Simulation summary

Task: estimate the DFT-r2SCAN result for the Ta-Nb-Tc compound Ta2Nb2Tc (I4/mmm).
Answer: magnitude of the Tc quadrupole coupling constant 12.4 MHz and highest ν_NQR(Tc) 2.07 MHz

Q: What does DFT-r2SCAN give for the Cr-Mn-Ru compound Cr2MnRu (P4mm)?
A: The magnitude of the Ru quadrupole coupling constant is 41.9 MHz and the highest ν_NQR(Ru) is 12.6 MHz.

Task: estimate the DFT-r2SCAN result for the gadolinium ruthenium oxide Gd2Ru2O7 (Fd-3m).
Answer: magnitude of the Ru quadrupole coupling constant 182 MHz and highest ν_NQR(Ru) 54.7 MHz

Q: What does r2SCAN+U+rVV10 give for MnI2·2H2O (C2/m)?
A: The magnitude of the O quadrupole coupling constant is 10.1 MHz, the highest ν_NQR(O) is 2.85 MHz, the V_zz(H) is 3.84 ×10²¹ V/m², the (V_xx − V_yy)/V_zz at the H site is 0.14, the magnitude of the H quadrupole coupling constant is 0.265 MHz and the highest ν_NQR(H) is 0.208 MHz.

Q: What does DFT-r2SCAN give for the Sc-Zn-In compound Sc2Zn2In (P4/mbm)?
A: The magnitude of the Zn quadrupole coupling constant is 9.82 MHz, the highest ν_NQR(Zn) is 2.93 MHz, the V_zz(In) is 6.38 ×10²¹ V/m², the (V_xx − V_yy)/V_zz at the In site is 0.00, the magnitude of the In quadrupole coupling constant is 119 MHz and the highest ν_NQR(In) is 19.8 MHz.

Q: What does DFT-r2SCAN give for the Ag-Sn-Bi compound Ag2Sn2Bi (P4/mbm)?
A: The magnitude of the Bi quadrupole coupling constant is 37.5 MHz and the highest ν_NQR(Bi) is 6.26 MHz.

Task: estimate the r2SCAN+rVV10 result for Ba2ZnSbSe5 (Cmc21).
Answer: magnitude of the Sb quadrupole coupling constant 105 MHz and highest ν_NQR(Sb) 30.7 MHz

Q: What does DFT-r2SCAN give for BaCuAl2 (Cmcm)?
A: The magnitude of the Cu quadrupole coupling constant is 11.1 MHz, the highest ν_NQR(Cu) is 6.25 MHz, the V_zz(Al) is 1.78 ×10²¹ V/m², the (V_xx − V_yy)/V_zz at the Al site is 0.38, the magnitude of the Al quadrupole coupling constant is 6.30 MHz and the highest ν_NQR(Al) is 1.84 MHz.

Task: estimate the r2SCAN+rVV10 result for Cs2PaBr2Cl4 (C2/m).
Answer: magnitude of the Br quadrupole coupling constant 53.2 MHz, highest ν_NQR(Br) 27.6 MHz, V_zz(Cl) 2.65 ×10²¹ V/m², (V_xx − V_yy)/V_zz at the Cl site 0.57, magnitude of the Cl quadrupole coupling constant 5.24 MHz and highest ν_NQR(Cl) 2.76 MHz

Task: estimate the r2SCAN+rVV10 result for the Ba-Al-Bi compound BaAlBi2 (Cmcm).
Answer: magnitude of the Al quadrupole coupling constant 3.51 MHz and highest ν_NQR(Al) 1.05 MHz

Q: What does DFT-r2SCAN give for AlCo2Fe2GaTi2 (P-4m2)?
A: The magnitude of the Al quadrupole coupling constant is 0.154 MHz and the highest ν_NQR(Al) is 0.046 MHz.

Q: What does r2SCAN+rVV10 give for the cesium potassium sodium selenide CsKNa2Se2 (P4mm)?
A: The magnitude of the K quadrupole coupling constant is 0.855 MHz, the highest ν_NQR(K) is 0.427 MHz, the V_zz(Na) is 0.22 ×10²¹ V/m², the (V_xx − V_yy)/V_zz at the Na site is 0.52, the magnitude of the Na quadrupole coupling constant is 0.546 MHz and the highest ν_NQR(Na) is 0.285 MHz.

Q: What does r2SCAN+rVV10 give for H6Li2N3Rb (Cmcm)?
A: The magnitude of the Li quadrupole coupling constant is 0.214 MHz and the highest ν_NQR(Li) is 0.110 MHz.

Task: estimate the DFT-r2SCAN result for CsRbCeF6 (P-31c).
Answer: magnitude of the Rb quadrupole coupling constant 13.1 MHz, highest ν_NQR(Rb) 6.54 MHz, V_zz(Ce) 11.9 ×10²¹ V/m², (V_xx − V_yy)/V_zz at the Ce site 0.00, V_zz(F) 2.23 ×10²¹ V/m² and (V_xx − V_yy)/V_zz at the F site 0.11

Task: estimate the DFT-r2SCAN result for the nickel palladium germanide Ni2PdGe2 (Immm).
Answer: magnitude of the Pd quadrupole coupling constant 108 MHz, highest ν_NQR(Pd) 32.1 MHz, V_zz(Ge) 10.2 ×10²¹ V/m², (V_xx − V_yy)/V_zz at the Ge site 0.50, magnitude of the Ge quadrupole coupling constant 48.2 MHz and highest ν_NQR(Ge) 7.86 MHz

Task: estimate the r2SCAN+rVV10 result for CdGeTe4Tl2 (I-42m).
Answer: magnitude of the Ge quadrupole coupling constant 1.88 MHz, highest ν_NQR(Ge) 0.314 MHz, V_zz(Te) 44.2 ×10²¹ V/m² and (V_xx − V_yy)/V_zz at the Te site 0.41

Task: estimate the r2SCAN+rVV10 result for the strontium scandium antimonide SrScSb (P4/nmm).
Answer: magnitude of the Sc quadrupole coupling constant 6.88 MHz, highest ν_NQR(Sc) 1.47 MHz, V_zz(Sb) 3.94 ×10²¹ V/m², (V_xx − V_yy)/V_zz at the Sb site 0.00, magnitude of the Sb quadrupole coupling constant 51.7 MHz and highest ν_NQR(Sb) 15.5 MHz

Task: estimate the DFT-r2SCAN result for the niobium chromium germanide NbCrGe (Pnma).
Answer: magnitude of the Cr quadrupole coupling constant 7.78 MHz, highest ν_NQR(Cr) 4.02 MHz, V_zz(Ge) -1.91 ×10²¹ V/m², (V_xx − V_yy)/V_zz at the Ge site 0.14, magnitude of the Ge quadrupole coupling constant 9.07 MHz and highest ν_NQR(Ge) 1.51 MHz

Q: What does DFT-r2SCAN give for the Zr-Ti-Au compound ZrTiAu4 (P4/mmm)?
A: The magnitude of the Ti quadrupole coupling constant is 6.47 MHz and the highest ν_NQR(Ti) is 1.39 MHz.

Task: estimate the r2SCAN+U result for NiO7P2Zn (P2_1/c).
Answer: magnitude of the Ni quadrupole coupling constant 9.30 MHz and highest ν_NQR(Ni) 4.71 MHz

Q: What does r2SCAN+U give for KCuScF6 (C2)?
A: The magnitude of the Cu quadrupole coupling constant is 136 MHz, the highest ν_NQR(Cu) is 68.1 MHz, the V_zz(Sc) is 2.31 ×10²¹ V/m², the (V_xx − V_yy)/V_zz at the Sc site is 0.61, the magnitude of the Sc quadrupole coupling constant is 12.3 MHz and the highest ν_NQR(Sc) is 2.54 MHz.

Q: What does r2SCAN+rVV10 give for the potassium sodium gallium bromide KNaGa2Br8 (R-3)?
A: The magnitude of the Na quadrupole coupling constant is 0.216 MHz, the highest ν_NQR(Na) is 0.108 MHz, the V_zz(Ga) is -0.65 ×10²¹ V/m², the (V_xx − V_yy)/V_zz at the Ga site is 0.00, the magnitude of the Ga quadrupole coupling constant is 2.68 MHz and the highest ν_NQR(Ga) is 1.34 MHz.

Q: What does DFT-r2SCAN give for the palladium aluminum germanide Pd5AlGe (P4/mmm)?
A: The magnitude of the Ge quadrupole coupling constant is 5.20 MHz and the highest ν_NQR(Ge) is 0.867 MHz.

Task: estimate the DFT-r2SCAN result for Na5SrNbP4 (Cc).
Answer: magnitude of the Nb quadrupole coupling constant 13.0 MHz and highest ν_NQR(Nb) 2.13 MHz

Q: What does r2SCAN+rVV10 give for C20H24Mo2N2O8 (P-1)?
A: The magnitude of the Mo quadrupole coupling constant is 3.34 MHz and the highest ν_NQR(Mo) is 0.981 MHz.

Task: estimate the r2SCAN+U result for BiMnO6SbSr (Pc).
Answer: magnitude of the Bi quadrupole coupling constant 147 MHz, highest ν_NQR(Bi) 23.3 MHz, V_zz(Mn) -1.07 ×10²¹ V/m², (V_xx − V_yy)/V_zz at the Mn site 0.84, magnitude of the Mn quadrupole coupling constant 8.56 MHz and highest ν_NQR(Mn) 2.32 MHz

Task: estimate the DFT-r2SCAN result for the strontium palladium copper antimonide Sr2PdCu3Sb4 (P-4m2).
Answer: magnitude of the Pd quadrupole coupling constant 10.3 MHz and highest ν_NQR(Pd) 3.10 MHz

Q: What does DFT-r2SCAN give for AuGeN2V4 (P-6m2)?
A: The magnitude of the N quadrupole coupling constant is 0.055 MHz and the highest ν_NQR(N) is 0.041 MHz.

Q: What does DFT-r2SCAN give for Bi3Cl2O4Rb (Amm2)?
A: The magnitude of the O quadrupole coupling constant is 4.79 MHz and the highest ν_NQR(O) is 1.43 MHz.

Task: estimate the DFT-r2SCAN result for GeIrLaSi2 (I4mm).
Answer: magnitude of the Ge quadrupole coupling constant 38.6 MHz, highest ν_NQR(Ge) 6.43 MHz, V_zz(Si) 6.38 ×10²¹ V/m² and (V_xx − V_yy)/V_zz at the Si site 0.28

Task: estimate the DFT-r2SCAN result for Zr2Ni2InSb (I-42d).
Answer: magnitude of the Ni quadrupole coupling constant 8.33 MHz, highest ν_NQR(Ni) 4.77 MHz, V_zz(In) -0.80 ×10²¹ V/m², (V_xx − V_yy)/V_zz at the In site 0.00, magnitude of the In quadrupole coupling constant 14.8 MHz and highest ν_NQR(In) 2.47 MHz

Task: estimate the DFT-r2SCAN result for HfI6K2O18 (R-3).
Answer: magnitude of the Hf quadrupole coupling constant 242 MHz, highest ν_NQR(Hf) 51.9 MHz, V_zz(I) -58.2 ×10²¹ V/m², (V_xx − V_yy)/V_zz at the I site 0.39, magnitude of the I quadrupole coupling constant 969 MHz and highest ν_NQR(I) 282 MHz